compound; space group; functional; result
BaGaO(BO₃); Pccn; DFT (r2SCAN); "elastic constant C44 15.2 GPa; elastic constant C55 32.0 GPa; elastic constant C66 13.7 GPa"
Bi2CoSbO8; Cmmm; r2SCAN+U; "elastic constant C44 50.5 GPa; elastic constant C55 86.2 GPa; elastic constant C66 32.2 GPa"
V₁₂CrGa₃ intermetallic; Pmmm; DFT (r2SCAN); "elastic constant C44 69.9 GPa; elastic constant C55 68.1 GPa; elastic constant C66 70.7 GPa"
sodium zinc germanide Na₂ZnGe; Cmcm; DFT (r2SCAN); "elastic constant C44 32.8 GPa; elastic constant C55 14.6 GPa; elastic constant C66 10.2 GPa"
magnesium cobalt chromium sulfide Mg₂Co₃CrS₈; R-3m; DFT (r2SCAN); "elastic constant C11 169 GPa; elastic constant C12 68.6 GPa; elastic constant C13 63.3 GPa; elastic constant C33 172 GPa; elastic constant C44 34.8 GPa; elastic constant C14 13.5 GPa"
lanthanum titanium vanadium nitride La₂TiVN₅; Cmc2₁; DFT (r2SCAN); "elastic constant C44 74.1 GPa; elastic constant C55 54.3 GPa; elastic constant C66 82.1 GPa"
Li6CoCl8; Fm-3m; r2SCAN+U; "elastic constant C11 53.2 GPa; elastic constant C12 19.8 GPa; elastic constant C44 23.1 GPa"
C₂₈H₂₂N₄O₂; P-1; r2SCAN+rVV10; "elastic constant C24 0.7 GPa; elastic constant C25 0.0 GPa; elastic constant C26 7.3 GPa; elastic constant C34 -6.9 GPa; elastic constant C35 1.2 GPa; elastic constant C36 -0.1 GPa"
vanadium chloride VCl₅; P-1; r2SCAN+rVV10; "elastic constant C11 26.6 GPa; elastic constant C12 6.3 GPa; elastic constant C13 9.9 GPa; elastic constant C22 28.1 GPa; elastic constant C23 8.4 GPa; elastic constant C33 31.9 GPa"
bismuth iron gallium oxide Bi₂FeGaO₆; P1; r2SCAN+U; "elastic constant C24 -20.1 GPa; elastic constant C25 -5.0 GPa; elastic constant C26 -14.9 GPa; elastic constant C34 -19.8 GPa; elastic constant C35 -13.0 GPa; elastic constant C36 3.6 GPa"
Y₆C₂Te₃S; C2/m; DFT (r2SCAN); "elastic constant C44 62.6 GPa; elastic constant C55 63.7 GPa; elastic constant C66 59.0 GPa; elastic constant C15 -14.1 GPa; elastic constant C25 14.6 GPa; elastic constant C35 0.8 GPa"
Rh₂TaAl intermetallic; P4/mmm; DFT (r2SCAN); "elastic constant C11 416 GPa; elastic constant C12 128 GPa; elastic constant C13 169 GPa; elastic constant C33 370 GPa; elastic constant C44 134 GPa; elastic constant C66 86.8 GPa"
Mn2Ga3; P4/m; DFT (r2SCAN); "elastic constant C11 161 GPa; elastic constant C12 40.3 GPa; elastic constant C13 62.5 GPa; elastic constant C33 160 GPa; elastic constant C44 64.9 GPa; elastic constant C66 57.9 GPa"
RhZn6; Cmmm; DFT (r2SCAN); "elastic constant C11 157 GPa; elastic constant C12 95.5 GPa; elastic constant C13 76.4 GPa; elastic constant C22 192 GPa; elastic constant C23 80.9 GPa; elastic constant C33 155 GPa"
magnesium scandium hafnium nitride Mg₂ScHf₃N₆; C2/m; DFT (r2SCAN); "elastic constant C11 394 GPa; elastic constant C12 113 GPa; elastic constant C13 127 GPa; elastic constant C22 478 GPa; elastic constant C23 81.0 GPa; elastic constant C33 427 GPa"
manganese chromium selenide Mn₃CrSe₆; R3; DFT (r2SCAN); elastic constant C15 2.8 GPa
huntite-type GdCr₃(BO₃)₄; -; r2SCAN+U; "elastic constant C11 378 GPa; elastic constant C12 178 GPa; elastic constant C13 118 GPa; elastic constant C33 227 GPa; elastic constant C44 67.8 GPa; elastic constant C14 42.3 GPa"
BaGa₂Se₂S₂; Cccm; r2SCAN+rVV10; "elastic constant C44 16.4 GPa; elastic constant C55 11.2 GPa; elastic constant C66 24.1 GPa"
Hf₅Mn₄Fe intermetallic; P4/mmm; DFT (r2SCAN); "elastic constant C11 196 GPa; elastic constant C12 58.6 GPa; elastic constant C13 62.6 GPa; elastic constant C33 114 GPa; elastic constant C44 63.1 GPa; elastic constant C66 72.7 GPa"
AgGaSn₃ intermetallic; C2/m; DFT (r2SCAN); "elastic constant C11 66.9 GPa; elastic constant C12 44.3 GPa; elastic constant C13 48.7 GPa; elastic constant C22 69.7 GPa; elastic constant C23 34.7 GPa; elastic constant C33 58.7 GPa"
Mg2Pt5B; I4mm; DFT (r2SCAN); "elastic constant C11 315 GPa; elastic constant C12 118 GPa; elastic constant C13 98.2 GPa; elastic constant C33 170 GPa; elastic constant C44 60.1 GPa; elastic constant C66 45.7 GPa"
Cs₃OCl; Pnma; r2SCAN+rVV10; "elastic constant C11 25.3 GPa; elastic constant C12 17.5 GPa; elastic constant C13 13.9 GPa; elastic constant C22 28.0 GPa; elastic constant C23 13.7 GPa; elastic constant C33 29.9 GPa"
cobalt germanide Co₇Ge; Pmm2; DFT (r2SCAN); "elastic constant C11 379 GPa; elastic constant C12 122 GPa; elastic constant C13 124 GPa; elastic constant C22 339 GPa; elastic constant C23 163 GPa; elastic constant C33 316 GPa"
ScOI; C2/m; r2SCAN+rVV10; "elastic constant C44 57.7 GPa; elastic constant C55 9.3 GPa; elastic constant C66 4.4 GPa; elastic constant C15 0.8 GPa; elastic constant C25 -1.4 GPa; elastic constant C35 -7.8 GPa"